DFT results

1. Sc15Si20Bi6 (P-62m), no spin: r2SCAN+rVV10 formation energy -0.6 eV per atom
2. Sc2O (P-3m1): HSE06 hybrid DFT formation energy -2.0 eV per atom
3. C3H3InO6 (P63), interstitial H: r2SCAN+rVV10 with HSE06 band edges transition level above valence band (+1/-1) 3.88 eV, transition level below conduction band (+1/-1) 2.93 eV
4. monoclinic F₇Na₂Os (#12): r2SCAN meta-GGA volume 16 Å³ per atom
5. tetragonal Ca₂MnRh₄Sb₃ (#115): r2SCAN meta-GGA calculated band gap with spin-orbit coupling 0.00 eV
6. 4H-ZnS (P63mc), N on S's site, site 2a at 0 0 0.19, in the growth that favours it most: r2SCAN with HSE06 band edges (remark: further charges may be stable) formation energy with Fermi level at valence band top (charge -1) 3.18 eV
7. orthorhombic C₅H₉NO₄ (#72): r2SCAN+rVV10 nearest neighbours (H–N) 1.03 Å, nearest neighbours (H–O) 1.03 Å, nearest neighbours (C–H) 1.09 Å, nearest neighbours (C–O) 1.22 Å
8. film of TiC (100) on MgCl₂ (0001): r2SCAN+rVV10 (remark: this method failed a lab check: work of separation) work of separation 0.30 J/m²
9. monoclinic AlCuO₈W₂ (#15): DFT (PBEsol) volume 10 Å³ per atom
10. LiTcF6 (Fm-3m): HSE06 hybrid DFT calculated least direct gap 2.03 eV
11. cubic copper manganese antimonide (#216): r2SCAN meta-GGA mean on site force constant (Mn) 63 N/m, mean on site force constant (Cu) 103 N/m, mean on site force constant (Sb) 126 N/m
12. tetragonal In₂Ni₉Ti (#123): r2SCAN meta-GGA nearest neighbours (Ni–Ni) 2.51 Å, nearest neighbours (Ti–Ni) 2.51 Å, nearest neighbours (Ni–In) 2.59 Å
13. Co6NiRh (P-6m2): r2SCAN meta-GGA magnetisation 1.61 T, spin polarisation at Fermi level -68 %
14. hexagonal BHoPt₄ (#191): r2SCAN meta-GGA plasma energy in r2SCAN 4.36 eV, resistivity at 300 K of a square wire 8 nm wide in r2SCAN 23.8 μΩ cm, phonon-limited resistivity at 77 K by Ziman's formula in r2SCAN 6.63 μΩ cm, Drude lifetime of the electrons at 300 K in r2SCAN 8.4 fs, rise of the phonon-limited resistivity with temperature at 300 K in r2SCAN 0.350 % per K, ratio of the highest to the lowest resistivity by direction in r2SCAN 2.83
15. NiAl (110) in contact with CoSi₂ (111): r2SCAN+rVV10 work of separation 3.18 J/m², work of adhesion (at most twice the metal's surface energy) 3.18 J/m², contact angle 54 degrees, spacing 1.71 Å
16. triclinic F₄FeSn (#2): r2SCAN+U elastic constant (C11) 73.8 GPa, elastic constant (C12) 29.8 GPa, elastic constant (C13) 32.3 GPa, elastic constant (C22) 70.3 GPa, elastic constant (C23) 24.8 GPa, elastic constant (C33) 90.3 GPa
17. orthorhombic F₃K₃N₃O₉Sb (#36): r2SCAN meta-GGA nearest neighbours (N–O) 1.24 Å, nearest neighbours (Sb–F) 1.94 Å, nearest neighbours (K–F) 2.70 Å
18. melt-quenched amorphous Si₀.₅₁Mg₀.₂₈Y₀.₂₁O₁.₀₂N₀.₃₉₇: HSE06 hybrid DFT (remark: a learned potential made the glass) calculated gap with tail states 4.342 eV
19. trigonal GeInTe₃(101̄3) slab (#162), Te termination above Te, half a plane of Ge, Te, In, Te and Te, from the bulk band edges: r2SCAN+rVV10 surface ionization energy 5.4 eV
20. dhcp copper: r2SCAN meta-GGA phonon-limited resistivity at 300 K 2 μΩ cm; vs observed: Cu (fcc, Fm-3m): resistivity 1.7 μΩ cm (293 K)
21. film of InAs (110) on TbN (100): r2SCAN+rVV10 work of separation 0.61 J/m², shortest distance across 2.31 Å, interface dipole 1.45 eV
22. orthorhombic IrLaO₃ (#62): r2SCAN meta-GGA strongest infrared line 549 cm-1, strongest infrared line's intensity 769 km/mol, total infrared intensity 3424 km/mol, highest polar longitudinal frequency 622 cm-1
23. monoclinic As₂LiNaSn (#12): r2SCAN+rVV10 hole mass (along b) 0.21 m_e, hole mass (at 18° from [101]) 3.7 m_e, hole mass (at 7° from [10−1]) 14 m_e
24. tetragonal As₂HfZr₂ (#127): r2SCAN meta-GGA permittivity at 633 nm (ε1) 1.6, permittivity at 633 nm (ε2) 16